stannite-type CoCu2SiS4 was studied in DFT (PBEsol), where its total magnetic moment per formula unit equals 0.00 μB.

PdAs2O6 (space group P-31m) was studied in HSE06 hybrid DFT, where its net magnetic moment equals 0.00 μB/formula unit.

Within r2SCAN meta-GGA, Zn3Pt (space group Pm-3m) is found to have a magnetic moment of 0.00 μB/formula unit.

FeRh3Ni3 (space group I4mm) was studied in DFT-LDA (remark: another spin order may be lower), where its magnetic moment per formula unit equals 3.32 μB.

Al4Ni2PtCo (space group P4mm) was studied in r2SCAN meta-GGA (remark: another spin order may be lower), where its magnetic moment per formula unit equals 0.59 μB.

Within DFT (PBE), PdPtSi (space group P-62m) is found to have a total spin moment of 0.00 μB per formula unit.

Within TPSS, VHf4CN4 (space group R3m) (remark: another spin order may be lower) is found to have a total spin moment of 1.28 μB/formula unit.

MgGe2Bi2 (space group I41/amd) was studied in r2SCAN+rVV10, where its net magnetic moment equals 0.00 μB per formula unit.

Ga3Nb (space group Pm-3m) was studied in r2SCAN meta-GGA, where its total spin moment equals 0.00 μB/formula unit.

rhombohedral Cr2S3 was studied in r2SCAN meta-GGA (remark: the magnetic order is undecided), where its total spin moment equals 0.00 μB per formula unit.

Within r2SCAN meta-GGA, KB2P2 (space group Pmc21) is found to have a net magnetic moment of 0.00 μB per formula unit.

Within r2SCAN+rVV10, C22H22CoN4O6 (space group P-1) is found to have a total magnetic moment of 3.00 μB per formula unit.

HgLaCsTe3 (space group Cmcm) was studied in r2SCAN meta-GGA, where its total magnetic moment equals 0.00 μB/formula unit.

MnCaO2 (space group I41/amd) was studied in r2SCAN meta-GGA, where its magnetic moment equals 0.00 μB/formula unit.

Ag4PuF10 (space group I4/m) was studied in r2SCAN meta-GGA, where its magnetic moment per formula unit equals 2.00 μB.

Within r2SCAN+rVV10, PtMg2K (space group Cmcm) is found to have a magnetic moment per formula unit of 0.00 μB.